r2SCAN+rVV10 run on C7H8BrCuNO (P-1) finished: n(N 2p) per atom summed over filled states = 3.6, band center ε_2p − E_VBM of occupied N states = -5.65 eV, n(H 1s) per atom summed over filled states = 0.7, band center ε_1s − E_VBM of occupied H states = -6.10 eV, n(Cu 3d) per atom summed over filled states = 9.3, band center ε_3d − E_VBM of occupied Cu states = -2.13 eV